Zn2SSe (P-4m2) by WC → unit cell volume 82.90 Å³, number of formula units Z 1
Pb2Sn2Te2SSe (Cm) by PET-OMAD-S (machine-learned potential) → cell volume V (16 atoms) 464.6 Å³, volume per atom 29.04 Å³
Ag3PO4 (R3c) by hybrid DFT (HSE06) (remark: doubtful) → cell volume (hexagonal axes, 48 atoms) 667.4 Å³
AgBiBr4 (P2/c) by r²SCAN+rVV10 → unit-cell volume 371.8 Å³, number of formula units Z 2